Calculated properties

- NiCu$_3$ in #166: r²SCAN Drude plasma frequency 6.98 eV, RMS Fermi velocity 6.97 ×10⁵ m/s, interconnect figure of merit ρλ 7.45 ×10⁻¹⁶ Ω m², minimum plasma energy ħω_p 6.50 eV, largest principal plasma frequency 7.20 eV, electrical resistivity times electron mean free path (ρ·λ) for transport along the best axis 6.78 ×10⁻¹⁶ Ω m²
- Sc5Ni4Ge6 in Immm: r²SCAN Drude plasma frequency 1.95 eV, RMS Fermi velocity 2.81 ×10⁵ m/s, interconnect figure of merit ρλ 41.3 ×10⁻¹⁶ Ω m², minimum plasma energy ħω_p 1.46 eV, largest principal plasma frequency 2.60 eV, electrical resistivity times electron mean free path (ρ·λ) for transport along the best axis 26.6 ×10⁻¹⁶ Ω m²